DFT results

Crystal	Space group	System	Method	Result
Zr2TaC2N	P-3m1, #164	-	SevenNet-l3i5 (machine-learned potential)	lowest ω_opt(Γ) (< 0 if imaginary) 95.63 1/cm
gamma-titanium aluminide	-	at a pressure of 8 GPa	PBE	lowest ω_opt(Γ) (< 0 if imaginary) 286.0 1/cm
rutile tin dioxide	-	under uniaxial strain of +1% in the [001] direction, other dimensions fixed	PET-MAD-S 1.6 (machine-learned potential)	lowest ω_opt(Γ) (< 0 if imaginary) 125.1 1/cm
TaWMo2	Cmm2	-	PET-OMAD-S (machine-learned potential)	lowest ω_opt(Γ) (< 0 if imaginary) 97.70 1/cm
calcium digermanide (CaGe2)	I4/mmm, #139	-	PBEsol	lowest ω_opt(Γ) (< 0 if imaginary) 109.6 1/cm
NiAgRu2	P4/mmm, #123	-	PET-OMat-S (machine-learned potential)	lowest ω_opt(Γ) (< 0 if imaginary) 66.89 1/cm
Zr5SiN8	F-43m, #216	-	PBEsol	lowest ω_opt(Γ) (< 0 if imaginary) 50.16 1/cm; double refraction (ne − no) 0.000
β1-Cu3Al	Fm-3m	+2.4% biaxial strain in the (001) plane, other dimensions held	PBEsol	lowest ω_opt(Γ) (< 0 if imaginary) 141.5 1/cm
Lu	P63/mmc	-	MACE-MPA-0 (machine-learned potential)	lowest ω_opt(Γ) (< 0 if imaginary) 52.54 1/cm
MgCdBeS3	P3m1, #156	-	PET-OMAD-S (machine-learned potential)	lowest ω_opt(Γ) (< 0 if imaginary) 43.05 1/cm; mean κ_lat (T = 300 K) 6.530 W/mK; phonon thermal conductivity perpendicular to the c-axis at room temperature 8.222 W/mK; phonon thermal conductivity along the c-axis at room temperature 3.146 W/mK; isotropic average of the lattice thermal conductivity tensor at room temperature in the absence of isotopic disorder 6.710 W/mK
NaZn2	Fd-3m, #227	-	LDA	lowest ω_opt(Γ) (< 0 if imaginary) 105.0 1/cm
InAlP2	P3m1	-	RPBE	lowest ω_opt(Γ) (< 0 if imaginary) 79.17 1/cm
omega-phase titanium	-	-1% isotropic strain within the (0001) plane	MEAM (force field)	lowest ω_opt(Γ) (< 0 if imaginary) 73.18 1/cm
HfMoN2	P-6m2, #187	-	SevenNet-0 (machine-learned potential)	lowest ω_opt(Γ) (< 0 if imaginary) 91.12 1/cm
WMoRhAl5	P4/mmm, #123	-	PBEsol	lowest ω_opt(Γ) (< 0 if imaginary) 82.45 1/cm; e-ph resistivity at room temperature (I ∥ ab) 60.67 μΩ-cm; phonon resistivity ρph parallel to c at room temperature 68.36 μΩ-cm; total EPC strength λ 0.724; electron mean free path λ (300 K) 2.451 nm
rutile germania	-	ε_biax = -3.6% in the (001) plane, all other strains zero	CHGNet 0.3.0 (machine-learned potential)	lowest ω_opt(Γ) (< 0 if imaginary) 73.51 1/cm
Mo3Al	Pm-3m	-	PBE	lowest ω_opt(Γ) (< 0 if imaginary) 143.0 1/cm
TiSiC2	R3m	-	MACE-MPA-0 (machine-learned potential)	lowest ω_opt(Γ) (< 0 if imaginary) 137.1 1/cm
IrCuAl2	P4/mmm, #123	-	r2SCAN	lowest ω_opt(Γ) (< 0 if imaginary) 123.2 1/cm; e-ph resistivity at room temperature (I ∥ ab) 11.18 μΩ-cm; phonon resistivity ρph parallel to c at room temperature 9.192 μΩ-cm; total EPC strength λ 0.401; electron mean free path λ (300 K) 19.10 nm
GaCdInO4	R3m, #160	at a pressure of 7.5 GPa	r2SCAN	lowest ω_opt(Γ) (< 0 if imaginary) 60.97 1/cm
Ge3Si5	Amm2	+2% biaxial strain in the (100) plane, other dimensions held	SevenNet-0 (machine-learned potential)	lowest ω_opt(Γ) (< 0 if imaginary) 95.18 1/cm
TiRhAl2	P-6m2, #187	-	PBEsol	lowest ω_opt(Γ) (< 0 if imaginary) 132.6 1/cm
hcp Cd	P63/mmc	-	PBEsol	lowest ω_opt(Γ) (< 0 if imaginary) 41.59 1/cm
ZrSnS4	P-3m1	-	PBE+D3(BJ)	lowest ω_opt(Γ) (< 0 if imaginary) 30.24 1/cm